| compound | space group | system | theory | remark | result |
|---|---|---|---|---|---|
| In₂Li₂SiSe₆ | Cc | hydrogen at an interstitial site, Δμ at the growth limit of lowest defect ΔH_f | r²SCAN+rVV10 with HSE06 band edges | - | formation energy at the VBM for charge state +1 0.07 eV; formation energy at the VBM for charge state 0 2.16 eV; formation energy at the VBM for charge state -1 3.99 eV |
| BeZn₃Te₄ | I4̄2m | lithium-on-beryllium substitution, Δμ at the growth limit of lowest defect ΔH_f | r²SCAN+rVV10 with HSE06 band edges | - | formation energy at the VBM for charge state 0 1.03 eV; formation energy at the VBM for charge state -1 1.10 eV |
| CdMgGe₂As₄ | I4̄ | aluminum-on-magnesium substitution, Δμ at the growth limit of lowest defect ΔH_f | r²SCAN+rVV10 with HSE06 band edges | further charges may be stable | formation energy at the VBM for charge state +1 -0.20 eV; formation energy at the VBM for charge state 0 0.91 eV |
| NaGaO2 | Pna21 | interstitial O, in the growth that favours it most | r²SCAN with HSE06 band edges | - | formation energy at the VBM for charge state +1 1.50 eV; formation energy at the VBM for charge state 0 2.52 eV; formation energy at the VBM for charge state -1 5.84 eV; formation energy at the VBM for charge state -2 9.42 eV |
| SrLa2O4 | Fd-3m | interstitial La, in the growth that favours it most | r²SCAN with HSE06 band edges | further charges may be stable | formation energy at the VBM for charge state +3 -9.75 eV |
| zincblende gallium(III) antimonide | - | iron at an interstitial site, Δμ at the growth limit of lowest defect ΔH_f | r²SCAN+rVV10 with HSE06 band edges | further charges may be stable | formation energy at the VBM for charge state +3 2.75 eV; formation energy at the VBM for charge state +2 2.14 eV; formation energy at the VBM for charge state +1 1.90 eV; formation energy at the VBM for charge state 0 2.54 eV; formation energy at the VBM for charge state -1 4.08 eV; formation energy at the VBM for charge state -2 5.26 eV |
| Zn₃HgTe₄ | Pmn2₁ | vacancy on the mercury sublattice, Δμ at the growth limit of lowest defect ΔH_f | r²SCAN+rVV10 with HSE06 band edges | further charges may be stable | formation energy at the VBM for charge state +3 2.61 eV; formation energy at the VBM for charge state +2 2.31 eV; formation energy at the VBM for charge state 0 1.85 eV; formation energy at the VBM for charge state -1 1.97 eV; formation energy at the VBM for charge state -2 2.18 eV |
| Ga2SbAs | I-42d | C on Sb's site, in the growth that favours it most | r²SCAN+rVV10 with HSE06 band edges | - | formation energy at the VBM for charge state 0 2.41 eV; formation energy at the VBM for charge state -1 2.42 eV |